Computed values

Crystal	Symmetry	Case	Theory	Remark	Result	measured
Ni5Pt	P-62m	-	r²SCAN	-	interband imaginary permittivity ε″ at 0.5 eV 87; interband imaginary permittivity ε″ at 0.75 eV 41; interband imaginary permittivity ε″ at 1 eV 37; interband imaginary permittivity ε″ at 1.25 eV 43; interband imaginary permittivity ε″ at 1.5 eV 37; interband imaginary permittivity ε″ at 2 eV 21	-
ordered Cd0.8Zn0.2Se	R3m	-	AMSET without the carriers' screening of phonons (r²SCAN's bands fitted to HSE06's, with spin-orbit coupling)	-	POP share of the total hole scattering rate at 600 K (pure crystal) 94 %; p-type power factor anisotropy at 600 K (AMSET, best-axis peak over worst-axis value at the same doping) 1.9; AMSET best-axis power factor S²σ at optimal hole doping at 600 K 8.0 μW/(cm K²); p-type conductivity at p = 10¹⁹ cm⁻³ and 600 K (AMSET) 14 S/cm; hole mobility at p = 10¹⁹ cm⁻³ and 600 K (AMSET) 9 cm² V⁻¹ s⁻¹	-
Ba2NiF6	Cmce	-	HSE	-	largest absolute integrated magnetization in any Ni atomic sphere 1.72 μ_B	Ba2NiF6 (tetragonal, I4/mmm): ordered moment 1.9 μB (for Ni, 4.2 K)
Sc2GeSe4	Fd-3m	-	r²SCAN+rVV10	has imaginary modes	frequency of the most unstable phonon mode -13 cm-1; maximum phonon frequency 285 cm-1	-
Ga2NSb	P3m1	external pressure of 15 GPa	PET-OMat-S (machine-learned potential)	without LO-TO splitting	highest optical phonon frequency at Γ 604 cm-1	-
La3RuAg	Pnma	-	r²SCAN	-	electron occupation of the 4d subshell per silver atom 9.7; band center ε_4d − E_F of occupied Ag states -5.10 eV	-
Mg2AgGaTe4	I-42m	+1.5% uniaxial strain along [001]	PET-OMAD-S (machine-learned potential)	-	lowest zone-center optical phonon frequency (negative if imaginary) 43.61 cm-1	-
CoPt3	Pm-3m	-	r²SCAN	-	formation energy per atom -0.13 eV per atom	-
AlCrS3	Cmc21	-	r²SCAN+rVV10	-	bulk/shear modulus ratio 1.81; compressional wave velocity 5.18 km/s; shear sound velocity 2.92 km/s; Debye velocity 3.25 km/s; θ_Debye 360 K; κ_L,min 0.85 W/m-K	-
PtAg3Au12	P4/mmm	-	r²SCAN	-	average interband ε₂ between 800 and 2500 nm 17	-
ordered Ga0.75Al0.25P	I-42m	P on the Al site (P_Al)	DD-RSH-CAM	-	(+2/+1) charge transition level above the VBM 1.26 eV; (+2/+1) charge transition level below the CBM 1.11 eV; (+1/0) charge transition level above the VBM 1.46 eV; (+1/0) charge transition level below the CBM 0.91 eV; (0/-1) charge transition level above the VBM 2.20 eV; (0/-1) charge transition level below the CBM 0.16 eV	-
C7H10ClN	Pca21	-	r²SCAN+rVV10 shifted to the HSE06 gap	-	refractive index n_a at 589 nm 1.85; refractive index along the b axis at 589 nm 1.79; n (E ∥ c, λ = 589 nm) 1.68	-